DFT results

When tetragonal SiS2 (I-42d) is calculated with PET-OMAD-S+D3(BJ) (machine-learned potential), the unit cell volume (12 atoms) is 242.6 Å³.

When GeSi2N4 (I-42d) is calculated with MACE-MPA-0 (machine-learned potential), the unit cell volume (28 atoms) is 290.5 Å³.

When K8Se3S (Pm-3m) is calculated with r2SCAN, the volume of the unit cell is 441.4 Å³, the number of formula units Z is 1 and the volume per atom is 36.79 Å³.

We ran r2SCAN on Ba7Ca(O2)8 (I-42m) and found that its unit cell volume is 779.5 Å³, its number of formula units Z is 2 and its volume per atom is 16.24 Å³.